DFT results

- AgPtSmSn2 in P4/nmm: DFT (r2SCAN) (remark: 4f moments left out) magnetic moment per formula unit 0.00 μB